With r2SCAN+rVV10, we obtain for tetragonal MoNb$_5$ in P4/mmm, #123 a shear modulus G of 40 GPa and a Young's modulus of 111 GPa.
With r²SCAN, we obtain for tetragonal Mo$_7$Nb in P4/mmm, #123 a shear modulus G of 119 GPa, a Young's modulus of 309 GPa, a Poisson coefficient of 0.30, a ρ of 9.98 g/cm3, a bulk modulus of elasticity of 260 GPa and a universal anisotropy factor A$_U$ of 0.32.
With r²SCAN, we obtain for hexagonal Co$_6$MgAs$_3$P in P$\bar{6}$m2, #187 a shear modulus G of 85.3 GPa, a Young's modulus of 219 GPa, a Poisson coefficient of 0.28, a ρ of 7.76 g/cm3, a bulk modulus of elasticity of 169 GPa and a universal anisotropy factor A$_U$ of 0.04.
Calculations on monoclinic Ga$_2$MnSe$_2$S$_2$ in C2, #5 with r²SCAN yield a shear modulus G of 23.0 GPa, a Young's modulus of 58.3 GPa, a Poisson coefficient of 0.27, a ρ of 4.20 g/cm3, a bulk modulus of elasticity of 41.9 GPa and a universal anisotropy factor A$_U$ of 1.0.
Calculations on trigonal Mg$_2$ScLaLi$_2$Sb$_4$ in P$\bar{3}$m1, #164 with r²SCAN yield a shear modulus G of 30 GPa and a Young's modulus of 74 GPa.
With r²SCAN, we obtain for monoclinic MoLaON$_2$ in P2$_1$/c, #14 a shear modulus G of 97.9 GPa, a Young's modulus of 253 GPa, a Poisson coefficient of 0.29, a ρ of 7.28 g/cm3, a bulk modulus of elasticity of 203 GPa and a universal anisotropy factor A$_U$ of 0.12.
With r2SCAN+rVV10, we obtain for tetragonal PtBa$_5$Se$_4$ in I4/mmm, #139 a shear modulus G of 22.9 GPa, a Young's modulus of 57.8 GPa, a Poisson coefficient of 0.26, a ρ of 5.64 g/cm3, a bulk modulus of elasticity of 40.9 GPa and a universal anisotropy factor A$_U$ of 1.2.
Calculations on hexagonal TlCdPr in P6$_3$/mmc, #194 with r²SCAN yield a shear modulus G of 34.6 GPa, a Young's modulus of 86.5 GPa, a Poisson coefficient of 0.25, a ρ of 9.27 g/cm3, a bulk modulus of elasticity of 55.2 GPa and a universal anisotropy factor A$_U$ of 0.59.
With r²SCAN, we obtain for monoclinic Au$_4$SrGe$_2$ in C2/m, #12 a shear modulus G of 21.5 GPa, a Young's modulus of 59.0 GPa, a Poisson coefficient of 0.37, a ρ of 11.2 g/cm3, a bulk modulus of elasticity of 75.9 GPa and a universal anisotropy factor A$_U$ of 3.5.
With r²SCAN, we obtain for monoclinic AlAgBa in C2/m, #12 a shear modulus G of 15.1 GPa, a Young's modulus of 39.8 GPa, a Poisson coefficient of 0.32, a ρ of 5.15 g/cm3, a bulk modulus of elasticity of 35.5 GPa and a universal anisotropy factor A$_U$ of 3.8.
Calculations on MnV2O5 in Cmcm with r²SCAN yield a shear modulus G of 31 GPa and a Young's modulus of 86 GPa.
With r²SCAN, we obtain for monoclinic ScAs$_3$O$_9$ in Cc, #9 a shear modulus G of 28.8 GPa, a Young's modulus of 69.5 GPa, a Poisson coefficient of 0.21, a ρ of 3.58 g/cm3, a bulk modulus of elasticity of 37.5 GPa and a universal anisotropy factor A$_U$ of 0.50.
Calculations on monoclinic Cu$_3$SiO$_5$ in C2/m, #12 with r2SCAN+U yield a shear modulus G of 43 GPa and a Young's modulus of 116 GPa.
Calculations on trigonal AlGa$_2$S$_4$ in P$\bar{3}$m1, #164 with r2SCAN+rVV10 yield a shear modulus G of 24 GPa and a Young's modulus of 60 GPa.
With r²SCAN, we obtain for hexagonal Bi$_3$CuZr$_5$ in P6$_3$/mcm, #193 a shear modulus G of 62.6 GPa, a Young's modulus of 158 GPa, a Poisson coefficient of 0.26, a ρ of 9.66 g/cm3, a bulk modulus of elasticity of 111 GPa and a universal anisotropy factor A$_U$ of 0.14.
With r²SCAN, we obtain for hexagonal In$_3$Au$_2$Hf$_3$ in P$\bar{6}$2m, #189 a shear modulus G of 50.0 GPa, a Young's modulus of 132 GPa, a Poisson coefficient of 0.32, a ρ of 12.7 g/cm3, a bulk modulus of elasticity of 121 GPa and a universal anisotropy factor A$_U$ of 0.55.
With r2SCAN+rVV10, we obtain for triclinic C$_{24}$H$_{26}$N$_4$ in P$\bar{1}$, #2 a shear modulus G of 4.7 GPa, a Young's modulus of 12.4 GPa, a Poisson coefficient of 0.33, a ρ of 1.27 g/cm3, a bulk modulus of elasticity of 11.2 GPa and a universal anisotropy factor A$_U$ of 4.7.
With r²SCAN, we obtain for rhombohedral MoTi$_2$N$_3$ in R$\bar{3}$m, #166 a shear modulus G of 155 GPa and a Young's modulus of 399 GPa.
With r2SCAN+rVV10, we obtain for rhombohedral Bi$_4$Mn$_4$Ca$_3$Te in R$\bar{3}$m, #166 a shear modulus G of 24 GPa and a Young's modulus of 61 GPa.
Calculations on monoclinic Ti$_2$ScSe$_4$ in C2/m, #12 with r²SCAN yield a shear modulus G of 41.6 GPa, a Young's modulus of 103 GPa, a Poisson coefficient of 0.24, a ρ of 5.05 g/cm3, a bulk modulus of elasticity of 66.5 GPa and a universal anisotropy factor A$_U$ of 0.11.
Calculations on orthorhombic PtCo$_3$ in Imm2, #44 with r²SCAN yield a shear modulus G of 101 GPa, a Young's modulus of 264 GPa, a Poisson coefficient of 0.31, a ρ of 12.8 g/cm3, a bulk modulus of elasticity of 229 GPa and a universal anisotropy factor A$_U$ of 0.18.
With r²SCAN, we obtain for Ba2PtSi3 in Pmm2 a shear modulus G of 38.3 GPa, a Young's modulus of 96.4 GPa, a Poisson coefficient of 0.26, a ρ of 5.98 g/cm3, a bulk modulus of elasticity of 65.3 GPa and a universal anisotropy factor A$_U$ of 0.21.
With r²SCAN, we obtain for trigonal Os$_6$WHf$_2$Sc$_3$ in P$\bar{3}$m1, #164 a shear modulus G of 122 GPa and a Young's modulus of 311 GPa.
Calculations on orthorhombic Cu$_2$NaO$_2$ in Pnma, #62 with r²SCAN yield a shear modulus G of 36 GPa and a Young's modulus of 93 GPa.
With r²SCAN, we obtain for cubic Ga$_2$IrRu in Fm$\bar{3}$m, #225 a shear modulus G of 112 GPa, a Young's modulus of 292 GPa, a Poisson coefficient of 0.30, a ρ of 13.2 g/cm3, a bulk modulus of elasticity of 240 GPa and a universal anisotropy factor A$_U$ of 0.01.
With r²SCAN, we obtain for orthorhombic NiSi$_2$P$_3$ in Imm2, #44 a shear modulus G of 62.3 GPa, a Young's modulus of 158 GPa, a Poisson coefficient of 0.27, a ρ of 3.35 g/cm3, a bulk modulus of elasticity of 115 GPa and a universal anisotropy factor A$_U$ of 0.51.
With r²SCAN, we obtain for MgRh2Al in P4/mmm a shear modulus G of 95.7 GPa, a Young's modulus of 240 GPa, a Poisson coefficient of 0.25, a ρ of 7.68 g/cm3, a bulk modulus of elasticity of 163 GPa and a universal anisotropy factor A$_U$ of 0.03.
With r²SCAN, we obtain for GdFe4Ga8 in I4/mmm a shear modulus G of 51 GPa and a Young's modulus of 131 GPa.
Calculations on Sc3Ir2PdSn3 in P-62m with r²SCAN yield a shear modulus G of 66.0 GPa, a Young's modulus of 170 GPa, a Poisson coefficient of 0.29, a ρ of 9.67 g/cm3, a bulk modulus of elasticity of 130 GPa and a universal anisotropy factor A$_U$ of 0.45.
With r2SCAN+rVV10, we obtain for Cu2ZnSiTe3S in P1 a shear modulus G of 30 GPa and a Young's modulus of 78 GPa.
Calculations on rhombohedral Pt$_2$NiSi$_4$ in R$\bar{3}$m, #166 with r²SCAN yield a shear modulus G of 48.1 GPa, a Young's modulus of 132 GPa, a Poisson coefficient of 0.37, a ρ of 8.93 g/cm3, a bulk modulus of elasticity of 175 GPa and a universal anisotropy factor A$_U$ of 2.5.
With r2SCAN+rVV10, we obtain for monoclinic C$_7$H$_2$AgI$_3$O$_2$ in P2$_1$/c, #14 a shear modulus G of 8.5 GPa, a Young's modulus of 21.6 GPa, a Poisson coefficient of 0.27, a ρ of 3.89 g/cm3, a bulk modulus of elasticity of 13.9 GPa and a universal anisotropy factor A$_U$ of 3.2.